First-principles data

Ga5P4As (R3m) by GFN1-xTB (tight binding) → conventional cell volume (hexagonal axes, 30 atoms) 683.2 Å³, volume per atom 22.77 Å³
monoclinic Ga3Al2As5 (C2/m, No. 12) by GFN1-xTB (tight binding) → conventional cell volume 366.2 Å³, number of formula units Z 2
NaCl-type lanthanum monosulphide by vdW-DF-cx → conventional cell volume (8 atoms) 200.1 Å³
orthorhombic Ru6Al5Ge (Cmmm, No. 65) by r²SCAN → conventional cell volume 318.6 Å³, number of formula units Z 2, volume per atom 13.27 Å³
tetragonal LiTiPtGa (P4_2/mmc, No. 131) by PET-OMAD-S (machine-learned potential) → conventional cell volume (8 atoms) 113.6 Å³
L12 LaPd3 (Pm-3m, No. 221) by PBE+D3 → conventional cell volume 72.28 Å³, number of atoms in the cell 4, volume per atom 18.07 Å³
orthorhombic ordered Si1.5Ge0.5C (Cmc2_1, No. 36) by r²SCAN → conventional cell volume (24 atoms) 316.6 Å³
orthorhombic Swarts reagent (Pnma, No. 62) by rev-vdW-DF2 → conventional cell volume 261.9 Å³, number of atoms in the cell 16
monoclinic NiPdSi2 (P2_1, No. 4) by MACE-MPA-0 (machine-learned potential) → conventional cell volume 101.5 Å³, number of atoms in the cell 8
TlHgScCl6 (P-31c) by r²SCAN+rVV10 → conventional cell volume (18 atoms) 524.7 Å³
monoclinic WTi4 (C2/m, No. 12) by vdW-DF2 → conventional cell volume (Z = 2) 176.2 Å³
tetragonal Cs2PbGeI4Br2 (I4/mmm, No. 139) by PBEsol → conventional cell volume (20 atoms) 829.3 Å³, volume per atom 41.46 Å³
monoclinic Tl3MoF7 (Cm, No. 8) by r²SCAN+U → conventional cell volume (Z = 2) 407.7 Å³, volume per atom 18.53 Å³
h-BN-type magnesium monoxide by rigid-ion Morse (force field) → conventional cell volume (Z = 2) 45.20 Å³, volume per atom 11.30 Å³
rhombohedral ordered AlAs0.5Sb0.5 (R3m, No. 160) by r²SCAN → conventional cell volume (hexagonal axes) 313.5 Å³, number of atoms in the cell 12
cubic K2Hg5Cl12 (F-43m, No. 216) by r²SCAN+rVV10 → conventional cell volume (Z = 4) 2563 Å³
monoclinic Ag2CuO4 (P2_1/c, No. 14) by HSE06 → conventional cell volume 169.1 Å³, number of atoms in the cell 14
Al2SiO (I-42d) by PET-OMAD-S (machine-learned potential) → conventional cell volume (16 atoms) 247.4 Å³
Ca2Pd2Li (Immm) by MACE-MPA-0 (machine-learned potential) → conventional cell volume (Z = 2) 220.9 Å³, volume per atom 22.09 Å³
monoclinic PbGe3Se4 (Pm, No. 6) by r²SCAN+rVV10 → conventional cell volume (Z = 1) 198.2 Å³, volume per atom 24.77 Å³
monoclinic Sc2GaAl3N6 (Cm, No. 8) by MACE-MPA-0+D3(BJ) (machine-learned potential) → conventional cell volume 281.4 Å³, number of atoms in the cell 24, volume per atom 11.73 Å³
Ga2Al2N3As (Pm) by PET-OMAD-S (machine-learned potential) → conventional cell volume (8 atoms) 106.6 Å³
B32 LiCd by AM05 → conventional cell volume (16 atoms) 289.0 Å³, volume per atom 18.06 Å³
orthorhombic EuCdGeS4 (Ama2, No. 40) by vdW-DF-cx → conventional cell volume 640.9 Å³, number of formula units Z 4, volume per atom 22.89 Å³